{"compound": "Nb2GaCl6", "space_group": "#12", "method": "PBEsol+DMFT", "Sommerfeld coefficient γ [mJ/(mol K²)]": 1.782}
{"compound": "ThNi5", "space_group": "#191", "method": "PBEsol+DMFT at 600 K with a fixed double counting, paramagnetic", "band gap of the paramagnetic state from DMFT [eV]": 0.0, "effective mass enhancement from dynamical mean-field theory": 1.54, "DMFT electronic specific heat coefficient per formula unit [mJ/(mol K²)]": 34.9, "largest DMFT instantaneous local moment m_inst along the spin quantisation axis [μ_B]": 1.04, "maximum persistent local magnetic moment along one axis in the paramagnetic state (DMFT) [μ_B]": 0.14, "observed": "band gap 0 eV (Haucke compound, a metal, no gap), Sommerfeld coefficient 38.28 mJ/(mol K²) (Haucke compound, polycrystal, low-temperature calorimetry)"}
{"compound": "HfTiNb3", "space_group": "#63", "method": "r²SCAN", "E_hull [meV/atom]": 108, "cohesive energy [eV per atom]": 5.97, "DOS(E_F) [per eV per atom]": 1.51, "bare linear specific-heat coefficient γ_b [mJ/(mol K²)]": 17.80, "crystal density [g/cc]": 9.00, "formation energy per atom including spin-orbit coupling [eV per atom]": 0.100}
{"compound": "Ni6AlTe2", "space_group": "#107", "method": "PBEsol+DMFT", "Sommerfeld coefficient γ [mJ/(mol K²)]": 14.769}
{"compound": "B13N2", "space_group": "#12", "method": "r²SCAN", "lattice vibrational entropy at 50 K [J/(mol K)]": 0, "lattice vibrational entropy at 100 K [J/(mol K)]": 6, "lattice vibrational entropy at 200 K [J/(mol K)]": 36, "lattice vibrational entropy at 298 K [J/(mol K)]": 84, "lattice vibrational entropy at 600 K [J/(mol K)]": 243, "lattice vibrational entropy at 1000 K [J/(mol K)]": 405}
{"compound": "Y3Rh2LiIn3", "space_group": "#189", "method": "PBEsol+DMFT", "Sommerfeld coefficient γ [mJ/(mol K²)]": 10.836}
{"compound": "FeZn2Al6", "space_group": "#189", "system": "(0001)-plane biaxial strain: +0.5%", "method": "PBEsol+DMFT", "Sommerfeld coefficient γ [mJ/(mol K²)]": 11.916}
{"compound": "Sc3Ti", "space_group": "#25", "method": "r²SCAN", "E_hull [meV/atom]": 83, "cohesive energy [eV per atom]": 4.11, "DOS(E_F) [per eV per atom]": 1.04, "bare linear specific-heat coefficient γ_b [mJ/(mol K²)]": 9.80, "crystal density [g/cc]": 3.29}
{"compound": "Sr2As", "space_group": "I4/mmm", "method": "r2SCAN+rVV10", "isochoric molar heat capacity at 50 K [J/(mol K)]": 39.6, "isochoric molar heat capacity at 100 K [J/(mol K)]": 62.1, "isochoric molar heat capacity at 200 K [J/(mol K)]": 71.4, "isochoric molar heat capacity at 298 K [J/(mol K)]": 73.2, "isochoric molar heat capacity at 600 K [J/(mol K)]": 74.4, "isochoric molar heat capacity at 1000 K [J/(mol K)]": 74.7}
{"compound": "Au4ZnIn2Sn3", "space_group": "#156", "method": "r²SCAN", "E_hull [meV/atom]": 23, "cohesive energy [eV per atom]": 3.15, "DOS(E_F) [per eV per atom]": 0.34, "bare linear specific-heat coefficient γ_b [mJ/(mol K²)]": 8.0, "crystal density [g/cc]": 10.55, "formation energy per atom including spin-orbit coupling [eV per atom]": -0.188}
{"compound": "Ti5GaSn2", "space_group": "I4/mcm", "method": "r²SCAN", "E_hull [meV/atom]": 0.0, "cohesive energy [eV per atom]": 4.56, "DOS(E_F) [per eV per atom]": 0.91, "bare linear specific-heat coefficient γ_b [mJ/(mol K²)]": 17.12, "crystal density [g/cc]": 6.34, "formation energy per atom including spin-orbit coupling [eV per atom]": -0.460}
{"compound": "TaFeB", "space_group": "P-62m", "method": "r²SCAN", "mean atomic volume V_at (T = 300 K) [A^3/atom]": 11.06, "mass density at 300 K [g/cc]": 12.39, "static bulk modulus B_0 [GPa]": 264, "modulus of hydrostatic compression at a temperature of 0 K [GPa]": 258, "modulus of hydrostatic compression at a temperature of 300 K [GPa]": 255, "isobaric heat capacity at 300 K [J/(mol K)]": 61.5}